Formula & Symmetry & Theory & Result \\
\hline
RaBa23Bi15O60(NO4) & R3m & r2SCAN & conventional cell volume (hexagonal axes, 312 atoms) 5700 Å³ \\
monazite-type CaSO$_4$ & - & r2SCAN & unit cell volume 307.9 Å³; number of formula units Z 4 \\